DFT results

triclinic Lu5SbTeO12 (space group P1) | HSE06+D3 | energy relative to the composition-weighted average of Sb6TeO12 and Lu6TeO12 in their R-3 forms 23.24 meV/atom